DFT results

Cu4Zn3 in C2/m by r²SCAN -> density ρ 8.69 g cm⁻³, cohesion energy 2.95 eV atom⁻¹, DOS at E_F 0.261 per eV per atom
Ba2BiTaO6 in I4/m by r²SCAN -> density ρ 8.01 g cm⁻³, formation energy with respect to competing phases 11 meV/atom, cohesion energy 5.91 eV atom⁻¹
RbCdSbTe3 in Cmc21 by r2SCAN+rVV10 -> density ρ 5.55 g cm⁻³, formation energy with respect to competing phases -6 meV/atom, cohesion energy 2.67 eV atom⁻¹
Yb2Tl in P63/mmc by r²SCAN -> density ρ 10.62 g cm⁻³, cohesion energy 2.46 eV atom⁻¹, DOS at E_F 1.982 per eV per atom
NiO2 in Cmce by r2SCAN+rVV10 -> density ρ 5.13 g cm⁻³, cohesion energy 4.46 eV atom⁻¹
MoTeO6 in Pc by r²SCAN -> density ρ 5.49 g cm⁻³, formation energy with respect to competing phases 14 meV/atom, cohesion energy 4.60 eV atom⁻¹
Li3Pt2Au7 in P4/mmm by r²SCAN -> density ρ 15.64 g cm⁻³, formation energy with respect to competing phases 10 meV/atom, cohesion energy 3.71 eV atom⁻¹, DOS at E_F 0.26 per eV per atom
Cs3Li2In3Br12 in Pm by r²SCAN -> density ρ 4.40 g cm⁻³, formation energy with respect to competing phases 28 meV/atom, cohesion energy 2.89 eV atom⁻¹
Ag2CdGeSe4 in I-4 by r2SCAN+rVV10 -> density ρ 5.72 g cm⁻³, formation energy with respect to competing phases 11 meV/atom, cohesion energy 3.16 eV atom⁻¹
Li5Mg2N3 in R3m by r²SCAN -> density ρ 2.01 g cm⁻³, formation energy with respect to competing phases 31 meV/atom, cohesion energy 3.18 eV atom⁻¹
GaAlH6 in R-3 by r²SCAN -> density ρ 2.50 g cm⁻³, cohesion energy 2.46 eV atom⁻¹
LiAgB2O4 in I-4 by r2SCAN+rVV10 -> density ρ 4.93 g cm⁻³, formation energy with respect to competing phases 152 meV/atom, cohesion energy 5.60 eV atom⁻¹